1. RaBa₂O₂Te in Immm, temperature: 1200: self-consistent phonons (a learned potential corrected by PBEsol, on DFT's structure as the potential relaxed it when warm) vibrational free energy at 1200 K by SCPH in a potential corrected to PBEsol -630.2 meV per atom, vibrational entropy at 1200 K by SCPH in a potential corrected to PBEsol 450.6 J/(mol K)